Task: estimate the DFT (r2SCAN) result for stannite BeCu2S4Sn (at T = 600 K).
Answer: phonon thermal conductivity in the a direction inside one 100 nm grain 1.9 W/mK, phonon thermal conductivity in the b direction inside one 100 nm grain 1.9 W/mK and phonon thermal conductivity in the c direction inside one 100 nm grain 1.6 W/mK